Calculated properties

| crystal | symmetry | method | longitudinal elastic wave velocity of the polycrystalline aggregate [km/s] | shear-wave speed in the polycrystal [km/s] | Debye temperature θ$_D$ calculated from elastic constants [K] |
|---|---|---|---|---|---|
| orthorhombic RuP$_4$ | C222$_1$ | r²SCAN, from the elastic constants | 8.10 | 4.95 | 643 |